Computed values

formula & symmetry & method & formation enthalpy [eV atom⁻¹] \\
\hline
Li₅Sr & No. 191 & PBEsol & 0.01 \\